Experimental results

U2Os3Al9 (5f part, extrapolated to 0 K from paramagnetic 15-30 K data) was studied experimentally, and its Sommerfeld coefficient equals 239 mJ/(mol K²).
CeNi2B2C (fit from 0.2 to 1 K) was studied experimentally, and its Sommerfeld coefficient equals 28.02 mJ/(mol K²).
As measured, CoB is found to have a Sommerfeld coefficient of 0.66 mJ/(mol K²).
Nb was studied experimentally, and its Sommerfeld coefficient equals 7.79 mJ/(mol K²).
Zr (hcp) was studied experimentally, and its Sommerfeld coefficient equals 2.97 mJ/(mol K²).
Ce3PtIn11 (normal state, extrapolated to 0 K) was studied experimentally, and its Sommerfeld coefficient equals 1210 mJ/(mol K²).
K was studied experimentally, and its Sommerfeld coefficient equals 2 mJ/(mol K²).
As measured, CrH0.97 (P63/mmc, NiAs type) is found to have a Sommerfeld coefficient of 4.49 mJ/(mol K²).
Sn (white (beta)) was studied experimentally, and its Sommerfeld coefficient equals 1.82 mJ/(mol K²).
As measured, Be is found to have a Sommerfeld coefficient of 0.2 mJ/(mol K²).
UPtGa (P-62m, ZrNiAl type, low-temperature C/T, lowest T or extrapolated to 0 K) was studied experimentally, and its Sommerfeld coefficient equals 72 mJ/(mol K²).
CeIn3 (Pm-3m, AuCu3 type, approximate, low-temperature linear heat capacity) was studied experimentally, and its Sommerfeld coefficient equals 130 mJ/(mol K²).
V was studied experimentally, and its Sommerfeld coefficient equals 9.2 mJ/(mol K²).
As measured, PbMo6S8 (powder, ball-milled non-superconducting powder) is found to have a Sommerfeld coefficient of 20 mJ/(mol K²).
CeIrIn5 (normal state, extrapolated to 0 K) was studied experimentally, and its Sommerfeld coefficient equals 749 mJ/(mol K²).
As measured, YbCo2Zn20 is found to have a Sommerfeld coefficient of 8050 mJ/(mol K²).
As measured, Ta0.60W0.40 (Im-3m, A2 (bcc)) is found to have a Sommerfeld coefficient of 3.08 mJ/(mol K²).
As measured, Nb is found to have a Sommerfeld coefficient of 7.81 mJ/(mol K²).
As measured, Na (C/T extrapolated to 0 K) is found to have a Sommerfeld coefficient of 1.5 mJ/(mol K²).
As measured, Nb0.25Zr0.75 (polycrystal, arc-melted, annealed at 1000 C) is found to have a Sommerfeld coefficient of 6.7 mJ/(mol K²).
As measured, Cu0.83Pd0.17 (Fm-3m, disordered fcc (A1)) is found to have a Sommerfeld coefficient of 0.74 mJ/(mol K²).
As measured, NdRu4As12 (Im-3, filled skutterudite) is found to have a Sommerfeld coefficient of 240 mJ/(mol K²).
As measured, La6Ni6P17 (polycrystal, bcc) is found to have a Sommerfeld coefficient of 45 mJ/(mol K²).
As measured, LaNiCu4 (polycrystal, Haucke compound) is found to have a Sommerfeld coefficient of 10.08 mJ/(mol K²).
As measured, VSi2 is found to have a Sommerfeld coefficient of 6.06 mJ/(mol K²).
As measured, Cu (fcc, approximate value) is found to have a Sommerfeld coefficient of 0.7 mJ/(mol K²).
As measured, CeFeGe3 (I4mm, BaNiSn3 type) is found to have a Sommerfeld coefficient of 150 mJ/(mol K²).
As measured, CeAl2 (Fd-3m, cubic Laves, low temperature, in antiferromagnetic state) is found to have a Sommerfeld coefficient of 135 mJ/(mol K²).
As measured, UPt3 (hexagonal, low temperature) is found to have a Sommerfeld coefficient of 432 mJ/(mol K²).
As measured, U (α, orthorhombic) is found to have a Sommerfeld coefficient of 10.6 mJ/(mol K²).
SrAuSi3 (I4mm, polycrystal, BaNiSn3 type) was studied experimentally, and its Sommerfeld coefficient equals 6 mJ/(mol K²).
Mg was studied experimentally, and its Sommerfeld coefficient equals 1.23 mJ/(mol K²).